With PBE, we obtain for TaKN₂ in R-3m a conventional cell volume (hexagonal axes) of 166.9 Å³ and a number of formula units Z of 3.

Calculations on AlMn₂TaB₄ in Pmmm with r2SCAN yield a conventional cell volume (Z = 1) of 76.79 Å³ and a volume per atom of 9.598 Å³.